Task: estimate the r2SCAN+rVV10 result for amorphous silicon strontium lanthanum oxynitride (Si0.59Sr0.24La0.17O0.945N0.487) (remark: a learned potential made the glass; this method failed its lab check; its conductivities tend to be low).
Answer: Allen-Feldman thermal conductivity (600 K) 0.754 W/(m K)

Q: What does r2SCAN+rVV10 give for amorphous In75Hf20Ga5 oxide (remark: a learned potential made the glass; this method failed its lab check; its conductivities tend to be low)?
A: The Allen-Feldman thermal conductivity (600 K) is 0.920 W/(m K).

Task: estimate the r2SCAN+rVV10 result for a-Se0.47Ge0.21S0.2Te0.12 (remark: a learned potential made the glass; this method failed its lab check; its conductivities tend to be low).
Answer: Allen-Feldman thermal conductivity (100 K) 0.117 W/(m K), Allen-Feldman thermal conductivity (150 K) 0.124 W/(m K), Allen-Feldman thermal conductivity (200 K) 0.127 W/(m K), Allen-Feldman thermal conductivity (250 K) 0.128 W/(m K), Allen-Feldman thermal conductivity (400 K) 0.130 W/(m K) and Allen-Feldman thermal conductivity (500 K) 0.131 W/(m K)

Task: estimate the r2SCAN+rVV10 result for a-Ga0.95Zn0.05Ox (remark: a learned potential made the glass; this method failed its lab check; its conductivities tend to be low).
Answer: Allen-Feldman thermal conductivity (600 K) 1.05 W/(m K)

Task: estimate the r2SCAN+rVV10 result for a-Ge0.5S0.3Si0.11Sb0.09 (remark: a learned potential made the glass; this method failed its lab check; its conductivities tend to be low).
Answer: Allen-Feldman thermal conductivity (100 K) 0.199 W/(m K), Allen-Feldman thermal conductivity (150 K) 0.220 W/(m K), Allen-Feldman thermal conductivity (200 K) 0.230 W/(m K), Allen-Feldman thermal conductivity (250 K) 0.234 W/(m K), Allen-Feldman thermal conductivity (400 K) 0.240 W/(m K) and Allen-Feldman thermal conductivity (500 K) 0.242 W/(m K)

Q: What does r2SCAN+rVV10 give for amorphous In2O3-Ga2O3-SiO2 (molar ratio 64.5:17.3:18.2) (remark: a learned potential made the glass; this method failed its lab check; its conductivities tend to be low)?
A: The Allen-Feldman thermal conductivity (600 K) is 0.822 W/(m K).

Q: What does r2SCAN+rVV10 give for a-La0.61Si0.22Al0.11Zr0.06O1.64 (remark: a learned potential made the glass; this method failed its lab check; its conductivities tend to be low)?
A: The Allen-Feldman thermal conductivity (600 K) is 0.770 W/(m K).

Task: estimate the r2SCAN+rVV10 result for a-Hf0.74Y0.15Si0.11O1.93 (remark: a learned potential made the glass; this method failed its lab check; its conductivities tend to be low).
Answer: Allen-Feldman thermal conductivity (600 K) 0.926 W/(m K)

Task: estimate the r2SCAN+rVV10 result for a-Si0.8P0.2Ox (remark: a learned potential made the glass; this method failed its lab check; its conductivities tend to be low).
Answer: Allen-Feldman thermal conductivity (600 K) 1.05 W/(m K)

Q: What does r2SCAN+rVV10 give for a-Se0.48Te0.32Ge0.2 (remark: a learned potential made the glass; this method failed its lab check; its conductivities tend to be low)?
A: The Allen-Feldman thermal conductivity (100 K) is 0.118 W/(m K), the Allen-Feldman thermal conductivity (150 K) is 0.123 W/(m K), the Allen-Feldman thermal conductivity (200 K) is 0.125 W/(m K), the Allen-Feldman thermal conductivity (250 K) is 0.126 W/(m K), the Allen-Feldman thermal conductivity (400 K) is 0.127 W/(m K) and the Allen-Feldman thermal conductivity (500 K) is 0.127 W/(m K).

Task: estimate the r2SCAN+rVV10 result for amorphous scandium hafnium zirconium oxynitride (Sc0.37Hf0.35Zr0.28O1.507N0.205) (remark: a learned potential made the glass; this method failed its lab check; its conductivities tend to be low).
Answer: Allen-Feldman thermal conductivity (100 K) 0.436 W/(m K), Allen-Feldman thermal conductivity (150 K) 0.630 W/(m K), Allen-Feldman thermal conductivity (200 K) 0.771 W/(m K), Allen-Feldman thermal conductivity (250 K) 0.870 W/(m K), Allen-Feldman thermal conductivity (400 K) 1.02 W/(m K) and Allen-Feldman thermal conductivity (500 K) 1.07 W/(m K)

Q: What does r2SCAN+rVV10 give for a-Ti0.6Ta0.4O2.2 (remark: a learned potential made the glass; this method failed its lab check; its conductivities tend to be low)?
A: The Allen-Feldman thermal conductivity (600 K) is 1.04 W/(m K).

Q: What does r2SCAN+rVV10 give for amorphous In61Zn24W15 oxide (remark: a learned potential made the glass; this method failed its lab check; its conductivities tend to be low)?
A: The Allen-Feldman thermal conductivity (600 K) is 0.824 W/(m K).

Q: What does r2SCAN+rVV10 give for a-Te0.32Se0.24Sb0.22S0.22 (remark: a learned potential made the glass; this method failed its lab check; its conductivities tend to be low)?
A: The Allen-Feldman thermal conductivity (100 K) is 0.141 W/(m K), the Allen-Feldman thermal conductivity (150 K) is 0.147 W/(m K), the Allen-Feldman thermal conductivity (200 K) is 0.150 W/(m K), the Allen-Feldman thermal conductivity (250 K) is 0.152 W/(m K), the Allen-Feldman thermal conductivity (400 K) is 0.153 W/(m K) and the Allen-Feldman thermal conductivity (500 K) is 0.153 W/(m K).

Q: What does r2SCAN+rVV10 give for a-Sb0.48Te0.36Ge0.16 (remark: a learned potential made the glass; this method failed its lab check; its conductivities tend to be low)?
A: The Allen-Feldman thermal conductivity (600 K) is 0.147 W/(m K).

Task: estimate the r2SCAN+rVV10 result for a-Zr0.51Al0.37La0.12O1.75 (remark: a learned potential made the glass; this method failed its lab check; its conductivities tend to be low).
Answer: Allen-Feldman thermal conductivity (600 K) 1.16 W/(m K)

Task: estimate the r2SCAN+rVV10 result for a-Ge0.39Sb0.28Se0.2Te0.13 (remark: a learned potential made the glass; this method failed its lab check; its conductivities tend to be low).
Answer: Allen-Feldman thermal conductivity (100 K) 0.152 W/(m K), Allen-Feldman thermal conductivity (150 K) 0.160 W/(m K), Allen-Feldman thermal conductivity (200 K) 0.163 W/(m K), Allen-Feldman thermal conductivity (250 K) 0.164 W/(m K), Allen-Feldman thermal conductivity (400 K) 0.166 W/(m K) and Allen-Feldman thermal conductivity (500 K) 0.167 W/(m K)

Task: estimate the r2SCAN+rVV10 result for a-Zn0.67W0.2Ge0.13O1.53 (remark: a learned potential made the glass; this method failed its lab check; its conductivities tend to be low).
Answer: Allen-Feldman thermal conductivity (100 K) 0.379 W/(m K), Allen-Feldman thermal conductivity (150 K) 0.478 W/(m K), Allen-Feldman thermal conductivity (200 K) 0.540 W/(m K), Allen-Feldman thermal conductivity (250 K) 0.584 W/(m K), Allen-Feldman thermal conductivity (400 K) 0.653 W/(m K) and Allen-Feldman thermal conductivity (500 K) 0.676 W/(m K)

Task: estimate the r2SCAN+rVV10 result for amorphous hafnium silicon oxynitride (Hf0.62Si0.38O1.687N0.209) (remark: a learned potential made the glass; this method failed its lab check; its conductivities tend to be low).
Answer: Allen-Feldman thermal conductivity (100 K) 0.334 W/(m K), Allen-Feldman thermal conductivity (150 K) 0.456 W/(m K), Allen-Feldman thermal conductivity (200 K) 0.550 W/(m K), Allen-Feldman thermal conductivity (250 K) 0.620 W/(m K), Allen-Feldman thermal conductivity (400 K) 0.742 W/(m K) and Allen-Feldman thermal conductivity (500 K) 0.784 W/(m K)

Q: What does r2SCAN+rVV10 give for a-Si0.75Ca0.25O1.75 (remark: a learned potential made the glass; this method failed its lab check; its conductivities tend to be low)?
A: The Allen-Feldman thermal conductivity (600 K) is 0.997 W/(m K).

Task: estimate the r2SCAN+rVV10 result for amorphous zinc tin indium oxide (Sn/(Zn+Sn+In) = 0.37, In/(Zn+Sn+In) = 0.21) (remark: a learned potential made the glass; this method failed its lab check; its conductivities tend to be low).
Answer: Allen-Feldman thermal conductivity (100 K) 0.454 W/(m K), Allen-Feldman thermal conductivity (150 K) 0.595 W/(m K), Allen-Feldman thermal conductivity (200 K) 0.691 W/(m K), Allen-Feldman thermal conductivity (250 K) 0.756 W/(m K), Allen-Feldman thermal conductivity (400 K) 0.855 W/(m K) and Allen-Feldman thermal conductivity (500 K) 0.884 W/(m K)

Q: What does r2SCAN+rVV10 give for a-Te0.54Si0.46 (remark: a learned potential made the glass; this method failed its lab check; its conductivities tend to be low)?
A: The Allen-Feldman thermal conductivity (100 K) is 0.120 W/(m K), the Allen-Feldman thermal conductivity (150 K) is 0.129 W/(m K), the Allen-Feldman thermal conductivity (200 K) is 0.135 W/(m K), the Allen-Feldman thermal conductivity (250 K) is 0.138 W/(m K), the Allen-Feldman thermal conductivity (400 K) is 0.141 W/(m K) and the Allen-Feldman thermal conductivity (500 K) is 0.142 W/(m K).

Task: estimate the r2SCAN+rVV10 result for a-Ta0.74Te0.26O2.37 (remark: a learned potential made the glass; this method failed its lab check; its conductivities tend to be low).
Answer: Allen-Feldman thermal conductivity (100 K) 0.320 W/(m K), Allen-Feldman thermal conductivity (150 K) 0.425 W/(m K), Allen-Feldman thermal conductivity (200 K) 0.500 W/(m K), Allen-Feldman thermal conductivity (250 K) 0.555 W/(m K), Allen-Feldman thermal conductivity (400 K) 0.650 W/(m K) and Allen-Feldman thermal conductivity (500 K) 0.681 W/(m K)

Q: What does r2SCAN+rVV10 give for a-Hf0.54Si0.33Al0.13O1.94 (remark: a learned potential made the glass; this method failed its lab check; its conductivities tend to be low)?
A: The Allen-Feldman thermal conductivity (600 K) is 0.757 W/(m K).

Q: What does r2SCAN+rVV10 give for amorphous Si64Ca36 oxynitride with 29% N (remark: a learned potential made the glass; this method failed its lab check; its conductivities tend to be low)?
A: The Allen-Feldman thermal conductivity (100 K) is 0.444 W/(m K), the Allen-Feldman thermal conductivity (150 K) is 0.620 W/(m K), the Allen-Feldman thermal conductivity (200 K) is 0.739 W/(m K), the Allen-Feldman thermal conductivity (250 K) is 0.821 W/(m K), the Allen-Feldman thermal conductivity (400 K) is 0.962 W/(m K) and the Allen-Feldman thermal conductivity (500 K) is 1.01 W/(m K).

Q: What does r2SCAN+rVV10 give for amorphous silicon calcium yttrium oxynitride (Si0.72Ca0.17Y0.11O0.562N0.809) (remark: a learned potential made the glass; this method failed its lab check; its conductivities tend to be low)?
A: The Allen-Feldman thermal conductivity (100 K) is 0.424 W/(m K), the Allen-Feldman thermal conductivity (150 K) is 0.629 W/(m K), the Allen-Feldman thermal conductivity (200 K) is 0.778 W/(m K), the Allen-Feldman thermal conductivity (250 K) is 0.886 W/(m K), the Allen-Feldman thermal conductivity (400 K) is 1.07 W/(m K) and the Allen-Feldman thermal conductivity (500 K) is 1.14 W/(m K).

Task: estimate the r2SCAN+rVV10 result for amorphous Ge40Si27Se33 (remark: a learned potential made the glass; this method failed its lab check; its conductivities tend to be low).
Answer: Allen-Feldman thermal conductivity (100 K) 0.211 W/(m K), Allen-Feldman thermal conductivity (150 K) 0.233 W/(m K), Allen-Feldman thermal conductivity (200 K) 0.243 W/(m K), Allen-Feldman thermal conductivity (250 K) 0.249 W/(m K), Allen-Feldman thermal conductivity (400 K) 0.255 W/(m K) and Allen-Feldman thermal conductivity (500 K) 0.256 W/(m K)

Task: estimate the r2SCAN+rVV10 result for amorphous Al57Si33Y10 oxide (remark: a learned potential made the glass; this method failed its lab check; its conductivities tend to be low).
Answer: Allen-Feldman thermal conductivity (100 K) 0.484 W/(m K), Allen-Feldman thermal conductivity (150 K) 0.714 W/(m K), Allen-Feldman thermal conductivity (200 K) 0.882 W/(m K), Allen-Feldman thermal conductivity (250 K) 1.00 W/(m K), Allen-Feldman thermal conductivity (400 K) 1.21 W/(m K) and Allen-Feldman thermal conductivity (500 K) 1.28 W/(m K)

Q: What does r2SCAN+rVV10 give for amorphous Si87Ca13 oxide (remark: a learned potential made the glass; this method failed its lab check; its conductivities tend to be low)?
A: The Allen-Feldman thermal conductivity (600 K) is 1.07 W/(m K).